Simulation summary

SnGaNi₂La (space group P4/nmm); r²SCAN; CIE L* 73; CIELAB a* (+ red, − green) 7; CIE 1976 b* coordinate 3; chroma C* 7